Crystal; Symmetry; System; experiment; Functional; Remark; Result
TaPt2/InP (110); -; -; -; r²SCAN; -; specific interface energy γ_i 1.01 J/m^2
BaAuSeF; Cmme; -; -; r²SCAN; -; "temperature coefficient of the valence band edge at 300 K (fixed lattice) 0.00 meV/K; shift of the valence band top due to zero-point vibrations in a fixed cell 46 meV; valence band edge shift at 300 K (fixed lattice) 38 meV"
ZnBeS2; R3m; -; -; r²SCAN; -; "3d orbital population per Zn atom (occupied states) 10; occupied Zn 3d band center relative to the valence band maximum -6.29 eV; 3p orbital population per S atom (occupied states) 4.9; occupied S 3p band center relative to the valence band maximum -2.91 eV"
Mn(OH)Br; P63mc; -; -; r2SCAN+U+rVV10 shifted to the HSE06 gap; -; "long-wavelength refractive index 1.91; clamped-ion dielectric permittivity ε(∞) 3.65; real refractive index (589 nm) 1.95; zero-frequency electronic birefringence Δn(0) 0.026; birefringence at 589 nm 0.025; Abbe no. 33"
P-3m1 La2O3(0001) on P-6m2 WN(10-10); -; -; -; r2SCAN+rVV10; "an idealized interface; this method failed its lab check"; "inverse interfacial capacitance density including ionic relaxation -0.7 m²/F; ΔEOT (relaxed ions) -0.2 Å"
In2GaAl2BAs6; P1; Cm chemical order, 50% hetero-pairs; -; GGA-PBEsol; -; cell volume per atom 23 Å³/atom
Sc4Zr3O12; P1; -; -; r²SCAN; -; "elastic modulus c24 -6.9 GPa; elastic modulus c25 -13.8 GPa; elastic modulus c26 23.7 GPa; elastic modulus c34 21.0 GPa; elastic modulus c35 1.1 GPa; elastic modulus c36 -19.7 GPa"
Sb4TeS2; R-3m; -; -; r2SCAN+D4; -; magnetization M 0.0 μ_B/atom
Co2NiAl; P4/mmm; -; -; DFT-LDA; -; lowest ω_opt(Γ) (< 0 if imaginary) 189.6 cm^-1
Ba6SnNb4O18; R-3m; -; -; HSE; -; computed band gap E_g 4.8 eV
Mo2GaC; P-6m2; -; Mo2GaC (P63/mmc): density 8.79 g/cm³ (theoretical density from lattice parameters); r²SCAN; -; "unit cell dimension a 2.913 Å; c-axis length 7.091 Å; density 8.722 g cm⁻³; mean nearest-neighbour (NN) spacing 2.314 Å"
C26H26O8; P-1; -; -; r2SCAN+rVV10; -; electron effective mass 5.50 m_0
ZnFeTi(PO4)3; R3c; -; -; r2SCAN+U; -; "elastic modulus c11 256 GPa; elastic modulus c12 120 GPa; elastic modulus c13 91.7 GPa; elastic modulus c33 211 GPa; elastic modulus c44 43.2 GPa; elastic modulus c14 -2.9 GPa"
TlFeVSe3; P21/m; -; -; r²SCAN; -; "average QTAIM atomic volume of Tl 31.5 Å3; average QTAIM atomic volume of Fe 12.6 Å3; average QTAIM atomic volume of V 10.8 Å3; average QTAIM atomic volume of Se 28.7 Å3"
SrCaNBr; P-3m1; -; -; GGA-PBEsol; -; "lowest ω_opt(Γ) (< 0 if imaginary) 51.33 cm^-1; average high-frequency dielectric constant 5.131; static refractive index n(0) averaged over directions 2.265; birefringence (n_e − n_o) -0.037"
HfPtZn; Cmcm; -; -; HSE; -; formation energy -1.0 eV atom⁻¹
ScFe3B2; P6/mmm; -; -; r²SCAN; -; "volume-normalized absorption cross section of a small nanosphere in water (400–700 nm) 17 μm²/μm³; volume-normalized absorption cross section of a small nanosphere in water (700–1350 nm) 4.3 μm²/μm³"
LaTi2Al4; I4/mmm; -; -; GGA-PBEsol; -; "electronic density of states near the Fermi level (within about 0.2 eV) 0.998 states/eV per atom; isotropic shear modulus μ (Hill approximation) 48.32 GPa; polycrystalline Young's modulus (Hill) 122.6 GPa; second-order elastic constant C11 144.2 GPa; second-order elastic constant C12 72.04 GPa; second-order elastic constant C13 67.69 GPa"
NiCo2Se6; C2/m; -; -; r2SCAN+rVV10; -; "ħω_p 2.93 eV; Fermi-surface rms average of v_F 3.79 ×10⁵ m/s; resistivity–mean free path product (ρλ) 23.8 ×10⁻¹⁶ Ω m²; lowest plasma frequency ω_p 1.83 eV; maximum plasma energy ħω_p 3.82 eV; electrical resistivity times electron mean free path (ρ·λ) for transport along the best axis 14.9 ×10⁻¹⁶ Ω m²"
Y3BiO3; C2/m; Y vacancy, site 4i at 0.13 0 0.9, in the growth that favours it most; -; r2SCAN with HSE06 band edges; further charges may be stable; formation energy at the VBM for charge state -3 1.19 eV
I4/mmm Ba2SnO4(001) on F-43m AlP(110); -; -; -; r2SCAN+rVV10; -; "ideal work of separation 0.644 J/m^2; smallest cross-interface atomic separation 1.70 Å; interface dipole -2.26 eV"
Ta2WTi3; Amm2; -; -; PET-MAD-S 1.6 (machine-learned potential); -; lowest ω_opt(Γ) (< 0 if imaginary) 67.55 cm^-1
AlTaO4; Cmmm; -; -; HSE; -; "computed direct gap E_g^dir 3.49 eV; bandgap calculated with spin–orbit coupling (SOC) 3.50 eV; computed minimum direct band gap with spin-orbit coupling 3.50 eV"
Ti4IrSb2; I4/mcm; 121Sb Mössbauer spectrum; -; r²SCAN; -; "Sb isomer shift relative to InSb 1.16 mm/s; quadrupole coupling eQV_zz at the Sb site -4.40 mm/s; electric field gradient V_zz at Sb 10.0 ×10²¹ V/m²; antimony electric field gradient (EFG) asymmetry parameter 0.26"
AuCrSe4; P2/m; T = 300 K; -; r²SCAN; -; "force from third-order IFCs as % of that from second-order IFCs at classical thermal displacements 17; 4ph percentage of the scattering rate of heat-carrying modes 6; 100 × κ_C/(κ_P + κ_C) 0.00"
HfMnC; P-62m; -; -; r²SCAN; -; formation energy -0.3 eV atom⁻¹
orthorhombic SnSe; Pnma; non-spin-polarized; "SnSe (Pnma): cohesive energy 619 kJ/mol (heats of formation); SnSe (orthorhombic, Pnma): density 6.18 g/cm³"; r2SCAN+rVV10; -; "density 6.04 g cm⁻³; cohesion energy 3.56 eV atom⁻¹"
Y2Co2In; Immm; -; -; r²SCAN; -; "Im ε_inter at ħω = 3 eV 11; Im ε_inter at ħω = 5 eV 6.7"
NaTaO2; P63/mmc; -; -; HSE; -; computed band gap E_g 2.3 eV
epsilon-InSe; P-6m2; holes; -; HSE06+SOC; -; "Seebeck coefficient at 600 K and a carrier concentration of 1e+18 cm⁻³ 511 μV K⁻¹; Seebeck coefficient at 600 K and a carrier concentration of 1e+19 cm⁻³ 315 μV K⁻¹; Seebeck coefficient at 600 K and a carrier concentration of 1e+20 cm⁻³ 136 μV K⁻¹"
MgAu4; I4/m; -; -; r²SCAN; -; "ħω_p 7.79 eV; Fermi-surface rms average of v_F 12.3 ×10⁵ m/s; resistivity–mean free path product (ρλ) 10.1 ×10⁻¹⁶ Ω m²; lowest plasma frequency ω_p 7.68 eV; maximum plasma energy ħω_p 7.85 eV; electrical resistivity times electron mean free path (ρ·λ) for transport along the best axis 9.90 ×10⁻¹⁶ Ω m²"
RbK2In3I6; C2/m; -; -; r2SCAN+rVV10; -; cell volume per atom 43 Å³/atom